Q: What does r2SCAN+rVV10 give for a randomly mixed alloy of Ge₀.₆₂₂Cd₀.₃₇₈Te (R3m, #160)?
A: The avg. NN spacing (Ge–Te) is 3.01 Å and the avg. NN spacing (Cd–Te) is 3.03 Å.

Task: estimate the r²SCAN result for a random alloy of Sc0.5Mg0.5Ni2Sn (Fm-3m).
Answer: avg. NN spacing (Sc–Ni) 2.67 Å and avg. NN spacing (Mg–Ni) 2.67 Å

Task: estimate the r²SCAN result for a randomly mixed alloy of (In₀.₃₇₅Sc₀.₆₂₅)₂O₃ (Ia3̄, #206).
Answer: avg. NN spacing (In–O) 2.18 Å and avg. NN spacing (Sc–O) 2.13 Å

Q: What does r²SCAN give for a randomly mixed alloy of (Ag₀.₁₂₅Cu₀.₈₇₅)₂ZnSiS₄ (Pc, #7)?
A: The avg. NN spacing (Ag–S) is 2.50 Å and the avg. NN spacing (Cu–S) is 2.31 Å.